Calculated properties

## CsNa3S10 (space group P21/c), (110) surface
r2SCAN meta-GGA results
surface energy σ: 0.19 J/m²

## rhombohedral boron carbide
r2SCAN with spin–orbit coupling results
intrinsic Seebeck coefficient along the a axis at 900 K: -27 μV K⁻¹
intrinsic Seebeck coefficient along the c axis at 900 K: 796 μV K⁻¹

## lanthanum stannate pyrochlore, vacancy-mediated O self-diffusion, ion charge: -2, path: the easiest
r2SCAN on a learned potential's paths results
migration barrier Em: 0.74 eV

## CuInPdY (space group F-43m)
PET-OMat-S (machine-learned potential) results
volume: 19.2 Å3/atom

## BrCl5Ge3 (space group C2/m)
r2SCAN+rVV10 results
average atomic basin volume of germanium from Bader analysis: 17.3 Å3
average atomic basin volume of bromine from Bader analysis: 36.1 Å3
average atomic basin volume of chlorine from Bader analysis: 31.3 Å3

## H4P3Ra4Sb (space group R3m)
DFT (PBEsol) results
frequency of the lowest Γ-point optical mode (negative values denote imaginary frequencies): 34.74 cm^-1

## GaMn4Si3Sr2 (space group Amm2)
DFT (PBEsol) results
formation enthalpy: -0.26 eV/atom

## Y2Ir3PtAl4 (space group P-4m2)
r2SCAN meta-GGA results
σ_abs/V for a small spherical nanoparticle in water at λ = 400–700 nm: 15 μm²/μm³
σ_abs/V for a small spherical nanoparticle in water at λ = 700–1350 nm: 6.1 μm²/μm³

## WCl6 (space group R-3)
revPBE+D3 results
formation enthalpy: -0.99 eV/atom
observed: formation enthalpy -593.7 kJ/mol (298.15 K)

## AgCd2InS4 (space group Pmn21)
HSE06 hybrid DFT results
calculated smallest direct gap: 1.89 eV

## BaTb2S4 (space group Pnma), interstitial Tb
r2SCAN+rVV10 with HSE06 band edges results
remark: further charges may be stable
non-4f unpaired-electron count for net charge +3: 0.00
non-4f unpaired-electron count for net charge +2: 1

## AuPd2Pt4 (space group C2/m)
r2SCAN meta-GGA results
modulus of elasticity in shear: 49.5 GPa
Young modulus: 138 GPa
Poisson coefficient: 0.40
volumetric mass density: 18.3 g/cm^3
incompressibility K: 227 GPa
AU: 0.69

## CsCdBiBr6 (space group P312)
HSE06 hybrid DFT results
bulk modulus: 11 GPa

## In4S3 (space group Pnnm), temperature: 600, bands: hse06, carriers: electrons, doping: 19
phonons at Γ and the response to a field (r2SCAN) results
static relative permittivity supplied to AMSET: 24.0
ħω_po: 19 meV

## Ag2LaMg4 (space group P4_2/mnm)
r2SCAN meta-GGA results
Vzz(La): 3.43 ×10²¹ V/m²
η of the EFG at La: 0.89
magnitude of CQ(La): 17.1 MHz
highest La NQR frequency: 3.34 MHz
Vzz(Mg): 0.79 ×10²¹ V/m²
η of the EFG at Mg: 0.11

## Sc2InO (space group P63/mmc), partner: Mg(0001)
r2SCAN+rVV10 results
DFT (r2SCAN+rVV10) work of adhesion to the magnesium (0001) surface: 1.18 J/m²

## In2Sc2Sr (space group P4/mbm)
r2SCAN meta-GGA results
avg. spin mag. moment per Sc (own + induced): 0.41 μ_B

## gallium(III) telluride (space group I4_1md), +1.5% biaxial strain in the (001) plane
optPBE-vdW results
calculated minimum vertical band gap: 1.079 eV

## AuCa2Ga7 (space group P4mm)
r2SCAN meta-GGA results
CIELAB lightness L*: 82
a* coordinate in CIELAB color space: 2
b* value: -1
chroma in the CIE L*a*b* colour space: 2

## Fe4Rh5In (space group P4/mmm)
r2SCAN meta-GGA results
ρλ along the worst axis: 460 ×10⁻¹⁶ Ω m²

## beta-tridymite SiO2 (space group P63/mmc)
r2SCAN meta-GGA results
basal-plane hole effective mass: 2.1 m_0
hole effective mass along c: 2.0 m_0

## C3Nb2Ru2 (space group C2/m), +2% biaxial strain in the (010) plane, other dimensions held
DFT-LDA results
average DOS within approximately ±0.2 eV of the Fermi level: 0.410 states/eV per atom

## aragonite-type praseodymium borate, at 300 K
r2SCAN meta-GGA results
50% quantile of the κL-weighted phonon frequency distribution: 68 cm^-1
90% quantile of the κL-weighted phonon frequency distribution: 230 cm^-1

## GaMo4S4Se4 (space group F-43m)
HSE06, on the structure from r2SCAN results
high-frequency relative permittivity: 9.88

## TlSe-type In0.5Ga0.5Se, neutral vacant In site, In-rich
r2SCAN+rVV10 results
remark: Another defect let the crystal relax to a form that is 35 meV per atom lower, so the crystal is unstable at 0 K, and these numbers are for the undistorted form
unrelaxed defect formation energy: 0.72 eV

## Ba2Nd2Cu2Ti2O11 (space group P4/mmm)
r2SCAN and HSE06 results
remark: has imaginary modes
high-frequency relative permittivity: 4.98
optical refractive index: 2.23
birefringence Δn: 0.121
normal-incidence reflectivity from ε∞: 0.145
electronic polarizability αe: 32.9 Å³ per formula unit
maximum polar LO phonon wavenumber: 765 cm^-1

## sodium nitride (space group Pm-3m)
r2SCAN+rVV10 results
formation enthalpy: 0.19 eV/atom

## La5Si2Te2 (space group Cmce)
r2SCAN+rVV10 results
La 5d partial density of states at the Fermi level per eV per La atom: 0.72
La 4f partial density of states at the Fermi level per eV per La atom: 0.066
Si 3p partial density of states at the Fermi level per eV per Si atom: 0.13
Te 5s partial density of states at the Fermi level per eV per Te atom: 0.008
Te 5p partial density of states at the Fermi level per eV per Te atom: 0.056

## CuO2Pt (space group Pmna)
r2SCAN meta-GGA results
volumetric mass density: 10.24 g/cm^3
E_hull (compound itself excluded from the hull): -33 meV/atom
crystal binding energy relative to isolated atoms: 4.49 eV/atom

## B2IrNb2 (space group P4/mbm)
r2SCAN meta-GGA results
spectral position of the reflectivity minimum: 500 nm
reflectance at the dip: 49 %

## CdC2H3PO3·H2O (space group Pmn21)
r2SCAN+rVV10 results
calculated band-gap energy: 4.52 eV

## Cr8FeMg3O16 (space group P1)
HSE06 hybrid DFT results
calculated band-gap energy: 3.24 eV